Computed values

C8H9N3O2S2 in P-1 / r2SCAN+rVV10 shifted to the HSE06 gap / onset of direct absorption at 1 per μm: 3.66 eV / theoretical onset above band gap: 0.13 eV / onset of direct absorption at 10 per μm: 3.81 eV / direct absorption at 589 nm: 0.00 per μm / efficiency of an ideal solar cell 0.5 μm thick by direct absorption: 0.7 %
POF in Pna21 / r2SCAN+rVV10 shifted to the HSE06 gap / onset of direct absorption at 1 per μm: 4.78 eV / theoretical onset above band gap: 0.01 eV / onset of direct absorption at 10 per μm: 5.31 eV / direct absorption at 589 nm: 0.00 per μm / efficiency of an ideal solar cell 0.5 μm thick by direct absorption: 0.0 %